Simulation summary

hexagonal HoFe₃B₂ (P6/mmm) / DFT (PBEsol) / unit cell volume 63.87 Å³ / number of formula units Z 1
monoclinic BiSbSe₃ (Cc) / MACE-MPA-0 (machine-learned potential) / unit cell volume 624.2 Å³ / number of formula units Z 4 / volume per atom 31.21 Å³
tetragonal U₂Co₂In (P4/mbm) / DFT (r2SCAN) / unit cell volume (Z = 2) 187.4 Å³
monoclinic CsEuPSe₄ (P2₁/m) / r²SCAN+rVV10 / unit cell volume (14 atoms) 429.4 Å³
orthorhombic PtCu₃Al (Imm2) / SevenNet-l3i5 (machine-learned potential) / unit cell volume (10 atoms) 130.8 Å³
Fe8Si2B3 (Pmmn) / DFT (r2SCAN) / unit cell volume 257.9 Å³ / number of atoms in the cell 26
hexagonal BN (P6₃/mmc) / DFT (r2SCAN) / unit cell volume 37.28 Å³ / number of atoms in the cell 4
trigonal HfSn₂S₂Se₄ (P3m1) / rVV10 / unit cell volume (9 atoms) 230.6 Å³
orthorhombic PaTaO₅ (Pmma) / DFT (r2SCAN) / unit cell volume (14 atoms) 198.7 Å³ / volume per atom 14.19 Å³
tetragonal Ba₆SbAsCl₂Br₄ (I4/mmm) / DFT (PBEsol) / unit cell volume (28 atoms) 1125 Å³
orthorhombic CaLaPb (Pnma) / DFT (r2SCAN) / unit cell volume 405.0 Å³ / number of atoms in the cell 12
Ni5Cu4Sn2Sb (P3m1) / MACE-MPA-0 (machine-learned potential) / unit cell volume 163.6 Å³ / number of formula units Z 1